Simulation summary

Zn3GeN (Pm-3m) by N12 → cell volume V 69.78 Å³, number of atoms in the cell 5
orthorhombic Ru₂AgP₃ (Pmn2₁, no. 31) by r2SCAN+rVV10 → unit cell volume 185.2 Å³, number of atoms in the cell 12, volume per atom 15.43 Å³
trigonal CdZn₂STe₂ (P3m1, no. 156) by SevenNet-0 (machine-learned potential) → volume of the conventional unit cell (Z = 1) 170.3 Å³, volume per atom 28.39 Å³
tetragonal SrTi₂SnO₆ (P4/mmm, no. 123) by PBEsol → cell volume 118.3 Å³, number of formula units Z 1
cubic ordered Al₀.₇₅In₀.₂₅N (Pm-3m, no. 221) by PET-OMat-S (machine-learned potential) → volume of the unit cell (8 atoms) 78.39 Å³
orthorhombic Gd₃MoO₇ (P2₁2₁2₁, no. 19) by r2SCAN+U → volume of the conventional unit cell 591.4 Å³, number of formula units Z 4
L10 PdFe by PBE → cell volume 27.66 Å³, number of formula units Z 1
hexagonal Pd₃Zn (P-6m2, no. 187) by optB88-vdW → cell volume V (4 atoms) 59.86 Å³
SnBiSbTe4 (R3m) by LDA → volume of the unit cell (hexagonal axes, Z = 3) 669.8 Å³, volume per atom 31.89 Å³
tetragonal Hf₂Pt₃ (I4/mmm, no. 139) by PET-OMat-S (machine-learned potential) → unit cell volume 178.6 Å³, number of atoms in the cell 10
tetragonal BaAl₂S₄ (I-4, no. 82) by PBE → unit cell volume 376.7 Å³, number of atoms in the cell 14, volume per atom 26.91 Å³
Pb2LuSbO6 (C2/c) by r²SCAN → volume of the conventional unit cell 564.4 Å³, number of atoms in the cell 40
tetragonal ScNb₄C₄ (I4/m, no. 87) by r²SCAN → cell volume 229.1 Å³, number of atoms in the cell 18
orthorhombic Ti₂Pd (Fmmm, no. 69) by r²SCAN → conventional cell volume 191.1 Å³, number of formula units Z 4, volume per atom 15.93 Å³
orthorhombic SrCuScTeS₂ (Cmcm, no. 63) by r²SCAN → conventional cell volume (Z = 4) 575.5 Å³, volume per atom 23.98 Å³
monoclinic Ga₂Te₂Se (Cm, no. 8) by PET-OMAD-S+D3(BJ) (machine-learned potential) → unit cell volume (Z = 4) 530.7 Å³
cubic Mg₂Ge by r²SCAN → unit cell volume (12 atoms) 257.9 Å³
Hg3ZnS2Se2 (Cm) by PBEsol → unit-cell volume 407.0 Å³, number of atoms in the cell 16, volume per atom 25.43 Å³
tetragonal NbRu₈ (I4/mmm, no. 139) by SevenNet-0 (machine-learned potential) → unit cell volume 262.0 Å³, number of atoms in the cell 18
TiTaPd2Si2 (Amm2) by PBEsol → unit-cell volume (Z = 2) 178.6 Å³, volume per atom 14.88 Å³
monoclinic CoVP₂O₈ (P2₁/m, no. 11) by PBE+U → unit-cell volume (24 atoms) 288.0 Å³
orthorhombic MnSn₄ (Fmmm, no. 69) by HSE12s → unit cell volume 536.0 Å³, number of formula units Z 4
tetragonal CoZrN (P4/nmm, no. 129) by r²SCAN → unit cell volume 72.48 Å³, number of atoms in the cell 6
hexagonal SrAl₂As₂ (P6₃/mmc, no. 194) by PBEsol → cell volume 243.4 Å³, number of formula units Z 2